{"formula": "Ni₂Si₃", "sg": "P6₃/mmc, #194", "xc": "DFT-r2SCAN", "r.m.s. velocity on the Fermi surface [10⁵ m/s]": 8.60, "plasma frequency for light polarized along a [eV]": 6.92, "Drude plasma frequency for E ∥ b [eV]": 6.92, "plasma frequency ω_p along c [eV]": 5.09}
{"formula": "hafnium mononitride (HfN)", "sg": "P6₃/mmc, #194", "xc": "DFT-r2SCAN", "r.m.s. velocity on the Fermi surface [10⁵ m/s]": 5.38, "plasma frequency for light polarized along a [eV]": 2.09, "Drude plasma frequency for E ∥ b [eV]": 2.09, "plasma frequency ω_p along c [eV]": 3.28}
{"formula": "ScLuTe₂", "sg": "P3̄m1, #164", "xc": "DFT-r2SCAN", "r.m.s. velocity on the Fermi surface [10⁵ m/s]": 4.14, "plasma frequency for light polarized along a [eV]": 2.86, "Drude plasma frequency for E ∥ b [eV]": 2.86, "plasma frequency ω_p along c [eV]": 3.82}
{"formula": "Y3Ag", "sg": "Pnma", "xc": "DFT-r2SCAN", "r.m.s. velocity on the Fermi surface [10⁵ m/s]": 1.73, "plasma frequency for light polarized along a [eV]": 1.26, "Drude plasma frequency for E ∥ b [eV]": 1.20, "plasma frequency ω_p along c [eV]": 1.21}
{"formula": "MAX-phase GaTa₂C", "xc": "DFT-r2SCAN", "r.m.s. velocity on the Fermi surface [10⁵ m/s]": 5.92, "plasma frequency for light polarized along a [eV]": 5.76, "Drude plasma frequency for E ∥ b [eV]": 5.76, "plasma frequency ω_p along c [eV]": 2.81}